Calculated properties

monoclinic MnAl$_{2}$Br$_{2}$Cl$_{6}$ (space group C2/m) was studied in r2SCAN+U+rVV10, where its band centre from the valence band top (filled shells, Cl 3p) equals -2.07 eV.